First-principles data

CsLiS (P63/mmc)
functional: PET-OMAD-S (machine-learned potential)
cell volume (Z = 2): 159.4 Å³

Sc3InO4Cl2Br2 (Fmm2)
functional: rVV10
cell volume (Z = 4): 957.2 Å³
volume per atom: 19.94 Å³